Calculated properties

1. KIO$_{3}$ in R3c: r²SCAN+SOC valence spin splitting 34 meV, valence spin splitting coefficient α 0.37 eV Å, conduction spin splitting 69 meV, conduction spin splitting coefficient α 0.74 eV Å
2. Cs$_{3}$NbPo$_{4}$ in I$\bar{4}$3m: r²SCAN+SOC valence spin splitting 10 meV, conduction spin splitting 6 meV
3. CoAsP in P21: r²SCAN+SOC valence spin splitting 37 meV, conduction spin splitting 0.00 meV
4. C$_{10}$H$_{14}$N$_{4}$O$_{2}$ in Cc: r²SCAN+SOC valence spin splitting 1 meV, conduction spin splitting 0.00 meV
5. CsH3PO3F in P21/c: r²SCAN+SOC valence spin splitting 0.00 meV, valence spin splitting coefficient α 0.00 eV Å, conduction spin splitting 0.00 meV, conduction spin splitting coefficient α 0.00 eV Å
6. Zn$_{3}$(PO$_{4}$)$_{2}$ in P$\bar{1}$: r²SCAN+SOC valence spin splitting 0.00 meV, valence spin splitting coefficient α 0.00 eV Å, conduction spin splitting 0.00 meV, conduction spin splitting coefficient α 0.00 eV Å
7. LiBa$_{2}$CuP$_{2}$ in P$\bar{6}$m2: r²SCAN+SOC valence spin splitting 0.00 meV, conduction spin splitting 0.00 meV
8. K$_{2}$CuBr$_{2}$Cl in Cmcm: r²SCAN+SOC valence spin splitting 0.00 meV, valence spin splitting coefficient α 0.00 eV Å, conduction spin splitting 0.00 meV, conduction spin splitting coefficient α 0.00 eV Å
9. TeS$_{2}$O$_{8}$ in C2/m: r²SCAN+SOC valence spin splitting 0.00 meV, valence spin splitting coefficient α 0.00 eV Å, conduction spin splitting 0.00 meV, conduction spin splitting coefficient α 0.00 eV Å
10. KAgZnSe2 in Cmme: r²SCAN+SOC valence spin splitting 0.00 meV, valence spin splitting coefficient α 0.00 eV Å, conduction spin splitting 0.00 meV, conduction spin splitting coefficient α 0.00 eV Å
11. Rb$_{3}$YTa$_{2}$O$_{8}$ in P$\bar{3}$m1: r²SCAN+SOC valence spin splitting 0.00 meV, valence spin splitting coefficient α 0.00 eV Å, conduction spin splitting 0.00 meV, conduction spin splitting coefficient α 0.00 eV Å
12. CaPtCl$_{6}$ in C2/c: r²SCAN+SOC valence spin splitting 0.00 meV, valence spin splitting coefficient α 0.00 eV Å, conduction spin splitting 0.00 meV, conduction spin splitting coefficient α 0.00 eV Å
13. LiBiHfS4 in Imma: r²SCAN+SOC valence spin splitting 0.00 meV, valence spin splitting coefficient α 0.00 eV Å, conduction spin splitting 0.00 meV, conduction spin splitting coefficient α 0.00 eV Å
14. CdB$_{5}$O$_{7}$F$_{3}$ in Cmc2$_{1}$: r²SCAN+SOC valence spin splitting 0.00 meV, conduction spin splitting 0.00 meV
15. RbLiHfO$_{3}$ in Cmcm: r²SCAN+SOC valence spin splitting 0.00 meV, valence spin splitting coefficient α 0.00 eV Å, conduction spin splitting 0.00 meV, conduction spin splitting coefficient α 0.00 eV Å
16. TlHfPS$_{5}$ in P$\bar{1}$: r²SCAN+SOC valence spin splitting 0.00 meV, valence spin splitting coefficient α 0.00 eV Å, conduction spin splitting 0.00 meV, conduction spin splitting coefficient α 0.00 eV Å
17. CdSn$_{2}$Cl$_{6}$ in C2/m: r²SCAN+SOC valence spin splitting 0.00 meV, valence spin splitting coefficient α 0.00 eV Å, conduction spin splitting 0.00 meV, conduction spin splitting coefficient α 0.00 eV Å
18. TlSn$_{2}$(PO$_{4}$)$_{3}$ in R$\bar{3}$c: r²SCAN+SOC valence spin splitting 0.00 meV, valence spin splitting coefficient α 0.00 eV Å, conduction spin splitting 0.00 meV, conduction spin splitting coefficient α 0.00 eV Å
19. NbO$_{2}$F in Imma: r²SCAN+SOC valence spin splitting 0.00 meV, valence spin splitting coefficient α 0.00 eV Å, conduction split off energy 0.13 eV, conduction spin splitting 0.00 meV, conduction spin splitting coefficient α 0.00 eV Å
20. BaHfTe$_{3}$ in Pnma: r²SCAN+SOC valence spin splitting 0.00 meV, valence spin splitting coefficient α 0.00 eV Å, conduction spin splitting 0.00 meV, conduction spin splitting coefficient α 0.00 eV Å
21. Na2LiRhCl6 in R3: r²SCAN+SOC valence spin splitting 19 meV, conduction spin splitting 2 meV
22. Ac$_{2}$PH$_{2}$Cl in P$\bar{3}$m1: r²SCAN+SOC valence spin splitting 0.00 meV, valence spin splitting coefficient α 0.00 eV Å, conduction spin splitting 0.00 meV, conduction spin splitting coefficient α 0.00 eV Å
23. C$_{11}$H$_{14}$N$_{2}$OS in P$\bar{1}$: r²SCAN+SOC valence spin splitting 0.00 meV, valence spin splitting coefficient α 0.00 eV Å, conduction spin splitting 0.00 meV, conduction spin splitting coefficient α 0.00 eV Å
24. Na$_{2}$Ge(OH)$_{6}$ in R$\bar{3}$: r²SCAN+SOC valence spin splitting 0.00 meV, valence spin splitting coefficient α 0.00 eV Å, conduction spin splitting 0.00 meV, conduction spin splitting coefficient α 0.00 eV Å
25. Sr$_{2}$Pd$_{3}$O$_{8}$ in C2/m: r²SCAN+SOC valence spin splitting 0.00 meV, valence spin splitting coefficient α 0.00 eV Å, conduction spin splitting 0.00 meV, conduction spin splitting coefficient α 0.00 eV Å
26. Cs$_{2}$PtBr$_{2}$F$_{4}$ in I4/mmm: r²SCAN+SOC valence spin splitting 0.00 meV, valence spin splitting coefficient α 0.00 eV Å, conduction spin splitting 0.00 meV, conduction spin splitting coefficient α 0.00 eV Å
27. Rb$_{6}$HBr$_{3}$F$_{2}$ in C2/m: r²SCAN+SOC valence spin splitting 0.00 meV, valence spin splitting coefficient α 0.00 eV Å, conduction spin splitting 0.00 meV, conduction spin splitting coefficient α 0.00 eV Å
28. KHCl$_{2}$ in I4/mcm: r²SCAN+SOC valence spin splitting 0.00 meV, valence spin splitting coefficient α 0.00 eV Å, conduction spin splitting 0.00 meV, conduction spin splitting coefficient α 0.00 eV Å
29. Pt$_{2}$AuS$_{4}$ in P2/m: r²SCAN+SOC valence spin splitting 0.00 meV, valence spin splitting coefficient α 0.00 eV Å, conduction spin splitting 0.00 meV, conduction spin splitting coefficient α 0.00 eV Å
30. Rb$_{3}$AsSe$_{16}$ in Fd$\bar{3}$: r²SCAN+SOC valence spin splitting 0.00 meV, valence spin splitting coefficient α 0.00 eV Å, conduction spin splitting 0.00 meV, conduction spin splitting coefficient α 0.00 eV Å
31. ZnGa$_{2}$S$_{4}$ in R$\bar{3}$m: r²SCAN+SOC valence spin splitting 0.00 meV, valence spin splitting coefficient α 0.00 eV Å, conduction spin splitting 0.00 meV, conduction spin splitting coefficient α 0.00 eV Å
32. KNaGa2Br8 in R-3: r²SCAN+SOC valence spin splitting 0.00 meV, valence spin splitting coefficient α 0.00 eV Å, conduction spin splitting 0.00 meV, conduction spin splitting coefficient α 0.00 eV Å